First-principles data

We ran r2SCAN on AlCuFeSe<sub>4</sub> in P4<sub>1</sub>22 and found that its enthalpy of formation is -0.53 eV atom⁻¹.

When ScInNb2O8 in P21 (2 + 2 superlattice) is calculated with HSE06, the enthalpy of formation is -2.71 eV atom⁻¹.

We ran r2SCAN on NbVCu in P21/m and found that its enthalpy of formation is 0.03 eV atom⁻¹.

When Ga<sub>2</sub>GeMgO<sub>6</sub> in R3 is calculated with r2SCAN, the enthalpy of formation is -2.19 eV atom⁻¹.

We ran r2SCAN+rVV10 on Bi<sub>2</sub>Sc<sub>3</sub>Te in C2/m and found that its enthalpy of formation is -1.02 eV atom⁻¹.

We ran r2SCAN on Au<sub>4</sub>CsRb<sub>3</sub> in R-3m and found that its enthalpy of formation is -0.31 eV atom⁻¹.

We ran r2SCAN on F<sub>4</sub>GaTl in C2/c and found that its enthalpy of formation is -2.64 eV atom⁻¹.

When F<sub>6</sub>InV in R-3 is calculated with r2SCAN+U, the enthalpy of formation is -3.00 eV atom⁻¹.

When FHg in I4/mmm is calculated with HSE06+D3(BJ) (remark: doubtful: it includes the strain energy of another functional's geometry), the enthalpy of formation is -1.24 eV atom⁻¹. When FHg (I4/mmm) is measured, the formation enthalpy is -1.26 eV/atom (298 K).

We ran r2SCAN on BCoTi in P-62m and found that its enthalpy of formation is -0.68 eV atom⁻¹.

When AsMnOPa in P4/nmm is calculated with r2SCAN, the enthalpy of formation is -1.91 eV atom⁻¹.

We ran r2SCAN+U on MgNiMnF6 in P-31c and found that its enthalpy of formation is -3.02 eV atom⁻¹.

We ran r2SCAN+rVV10 on CaInP in P4/nmm and found that its enthalpy of formation is -0.88 eV atom⁻¹.

We ran r2SCAN on O<sub>6</sub>RhSr<sub>3</sub>Y in R-3c and found that its enthalpy of formation is -2.82 eV atom⁻¹.

When C<sub>9</sub>H<sub>12</sub>N<sub>4</sub>O in P2<sub>1</sub> is calculated with r2SCAN+rVV10, the enthalpy of formation is -0.15 eV atom⁻¹.

When EuLa<sub>2</sub>Si<sub>2</sub> in P4/mbm is calculated with r2SCAN, the enthalpy of formation is -0.70 eV atom⁻¹.

We ran optPBE-vdW on AgAlCuPt in P4<sub>2</sub>/mmc and found that its enthalpy of formation is -0.35 eV atom⁻¹.

We ran r2SCAN on LaCuNb2O7Cl in P4/mmm and found that its enthalpy of formation is -2.67 eV atom⁻¹.

When Ge<sub>4</sub>Sc<sub>9</sub>Si<sub>12</sub>W<sub>11</sub> in Pm is calculated with r2SCAN, the enthalpy of formation is -0.54 eV atom⁻¹.

When Pr2Co14Al3 in R-3m is calculated with r2SCAN, the enthalpy of formation is -0.06 eV atom⁻¹.

When La<sub>6</sub>OSTe<sub>4</sub> in C2/m is calculated with BEEF-vdW, the enthalpy of formation is -1.81 eV atom⁻¹.

We ran r2SCAN+rVV10 on the random-alloy phase of Ge<sub>x</sub>Pb<sub>1−x</sub>Te (x = 0.743) in R3m and found that its enthalpy of formation is -0.13 eV atom⁻¹.

We ran r2SCAN on Ni<sub>5</sub>RuSc<sub>6</sub> in Cmmm and found that its enthalpy of formation is -0.50 eV atom⁻¹.

We ran r2SCAN+U on monoclinic Pu3NaCs4Br12 in C2/m, #12 and found that its enthalpy of formation is -2.01 eV atom⁻¹.

When CoSbS in Pbca is calculated with r2SCAN, the enthalpy of formation is -0.37 eV atom⁻¹.

When Au<sub>3</sub>Pd<sub>4</sub>Ti<sub>4</sub> in I4/mmm is calculated with PBEsol, the enthalpy of formation is -0.60 eV atom⁻¹.

We ran PBE0 on SrDy2O4 in Pnma and found that its enthalpy of formation is -3.47 eV atom⁻¹.

We ran r2SCAN on Al<sub>2</sub>Pd<sub>8</sub>S in C2/m and found that its enthalpy of formation is -0.53 eV atom⁻¹.

When AlIr<sub>3</sub>Sc<sub>2</sub> in Cmmm is calculated with r2SCAN, the enthalpy of formation is -1.08 eV atom⁻¹.

When Br<sub>3</sub>CaCl<sub>3</sub>MgTl<sub>2</sub> in P1 is calculated with MACE-MPA-0 (machine-learned potential), the enthalpy of formation is -1.68 eV atom⁻¹.

When Be<sub>2</sub>CuScTe<sub>4</sub> in I-42m is calculated with PBEsol, the enthalpy of formation is -0.41 eV atom⁻¹.

When GePd<sub>2</sub>Sb in Pmc2<sub>1</sub> is calculated with r2SCAN, the enthalpy of formation is -0.36 eV atom⁻¹.